Crystal  Space group  System  Theory  Remark  Average outward displacement of the defect's nearest neighbors [angstrom]  Largest atomic shift in the host crystal [angstrom]
trigonal CdTlSbCl6  P312, #149  neutral Cl-site vacancy, 27-atom cell  PBEsol  -  0.079  0.453
hexagonal IrHfGe  P63mc, #186  neutral Ir-site vacancy, 36-atom cell  r2SCAN  -  -0.092  0.149
monoclinic NbFeSr2O6  P21/c, #14  neutral Sr-site vacancy, 40-atom cell  PBEsol  not the ground state  0.056  0.378
trigonal Cd3Mg3STe5  P3m1, #156  neutral S-site vacancy, 48-atom cell  r2SCAN  -  -0.125  0.913
Au5GaSn4  P1  neutral Au vacancy (site 4 of 5), 30-atom cell  r2SCAN  -  0.033  0.383
monoclinic PdPt3Te8  C2/m, #12  neutral Pd-on-Te antisite defect (site 3 of 3), 36-atom cell  r2SCAN  doubtful: the cell, or its vacuum, may be too small for this result  -0.090  0.634
Sc4InAlN6  Pm  neutral Sc vacancy (site 1 of 4), 24-atom cell  r2SCAN  -  0.144  0.163
AsNbO4  Pc  neutral O vacancy (site 2 of 4), 24-atom cell  HSE06  -  -0.095  0.295
Sb8Se3  C2/m  neutral Sb vacancy (site 3 of 4), 44-atom cell  r2SCAN+D3(BJ)  -  0.063  0.282
hexagonal In3AgAu3Pd2  P-62m, #189  neutral In-on-Au antisite defect, 27-atom cell  r2SCAN  -  0.028  0.115
tetragonal ZnCuY2As2O2  P-4m2, #115  neutral Cu-on-Y antisite defect, 32-atom cell  r2SCAN  -  0.022  0.045
rhombohedral InSb3SeTe5  R3m, #160  neutral Se-on-Sb antisite defect (site 3 of 3), 40-atom cell  r2SCAN+D3(BJ)  -  0.051  0.292